Simulation summary

PET-OMat-S (machine-learned potential) run on ordered Cs0.5Li0.5ZnP (P-3m1) finished: elastic modulus C44 = 18.41 GPa, ν_VRH = 0.271, polycrystalline longitudinal elastic wave velocity v_l = 3.967 km/s, v_t (polycrystal) = 2.223 km/s, θ_D^el = 263.8 K
MACE-MPA-0 (machine-learned potential) run on Ag5Pd4 (I4/mmm) finished: elastic modulus C44 = 57.16 GPa, ν_VRH = 0.344, polycrystalline longitudinal elastic wave velocity v_l = 3.932 km/s, v_t (polycrystal) = 1.919 km/s, θ_D^el = 250.9 K
PET-OMat-S (machine-learned potential) run on Cu2HfAs2 (P-3m1) finished: elastic modulus C44 = 31.25 GPa, ν_VRH = 0.343, polycrystalline longitudinal elastic wave velocity v_l = 4.360 km/s, v_t (polycrystal) = 2.129 km/s, θ_D^el = 275.6 K
PET-OMAD-S (machine-learned potential) run on CdRbP (P-6m2) finished: elastic modulus C44 = 10.57 GPa, ν_VRH = 0.253, polycrystalline longitudinal elastic wave velocity v_l = 3.527 km/s, v_t (polycrystal) = 2.029 km/s, θ_D^el = 217.0 K
PET-MAD-S 1.6 (machine-learned potential) run on Hf8C4N (R-3m) finished: elastic modulus C44 = 101.7 GPa, ν_VRH = 0.181, polycrystalline longitudinal elastic wave velocity v_l = 4.911 km/s, v_t (polycrystal) = 3.066 km/s, θ_D^el = 407.8 K
PET-MAD-S 1.6 (machine-learned potential) run on AlIn5P6 (P3m1) finished: elastic modulus C44 = 27.39 GPa, ν_VRH = 0.291, empirical Vickers hardness estimate = 4.936 GPa, polycrystalline longitudinal elastic wave velocity v_l = 5.029 km/s, v_t (polycrystal) = 2.730 km/s, θ_D^el = 310.8 K
GGA-PBEsol run on AlIn5As6 (P-4m2) finished: elastic modulus C44 = 36.70 GPa, ν_VRH = 0.293, empirical Vickers hardness estimate = 4.188 GPa, polycrystalline longitudinal elastic wave velocity v_l = 4.211 km/s, v_t (polycrystal) = 2.279 km/s, θ_D^el = 251.7 K
MACE-MPA-0 (machine-learned potential) run on TiCdRb2O4 (I-4) finished: elastic modulus C44 = 18.71 GPa, ν_VRH = 0.360, polycrystalline longitudinal elastic wave velocity v_l = 3.773 km/s, v_t (polycrystal) = 1.767 km/s, θ_D^el = 219.6 K
PET-OMat-S (machine-learned potential) run on Mn3Pd2 (P4/mmm) (remark: not the ground state) finished: elastic modulus C44 = 74.94 GPa, ν_VRH = 0.327, polycrystalline longitudinal elastic wave velocity v_l = 4.723 km/s, v_t (polycrystal) = 2.397 km/s, θ_D^el = 326.4 K
MACE-MPA-0 (machine-learned potential) run on InAgHf (P63/mmc) finished: elastic modulus C44 = 53.07 GPa, ν_VRH = 0.284, polycrystalline longitudinal elastic wave velocity v_l = 3.983 km/s, v_t (polycrystal) = 2.188 km/s, θ_D^el = 265.7 K
CHGNet 0.3.0 (machine-learned potential) run on Zn2MgF6 (P-31m) finished: elastic modulus C44 = 45.26 GPa, ν_VRH = 0.334, polycrystalline longitudinal elastic wave velocity v_l = 5.717 km/s, v_t (polycrystal) = 2.854 km/s, θ_D^el = 419.2 K
PET-OMat-S (machine-learned potential) run on SrAu5 (P6/mmm) finished: elastic modulus C44 = 18.92 GPa, ν_VRH = 0.398, polycrystalline longitudinal elastic wave velocity v_l = 2.877 km/s, v_t (polycrystal) = 1.184 km/s, θ_D^el = 142.6 K
MACE-MPA-0+D3(BJ) (machine-learned potential) run on HfSeH2 (R-3m) finished: elastic modulus C44 = 19.27 GPa, ν_VRH = 0.228
PET-MAD-S 1.6 (machine-learned potential) run on SrBaNF (R3m) finished: elastic modulus C44 = 9.17 GPa, ν_VRH = 0.330, polycrystalline longitudinal elastic wave velocity v_l = 3.871 km/s, v_t (polycrystal) = 1.951 km/s, θ_D^el = 236.9 K
MACE-MPA-0 (machine-learned potential) run on V6IrCo (I4/mmm) finished: elastic modulus C44 = 90.87 GPa, ν_VRH = 0.357, polycrystalline longitudinal elastic wave velocity v_l = 6.169 km/s, v_t (polycrystal) = 2.909 km/s, θ_D^el = 412.9 K
r²SCAN run on In2Al3AsBi4 (R3m) finished: elastic modulus C44 = 20.59 GPa, ν_VRH = 0.278, polycrystalline longitudinal elastic wave velocity v_l = 3.475 km/s, v_t (polycrystal) = 1.928 km/s, θ_D^el = 200.1 K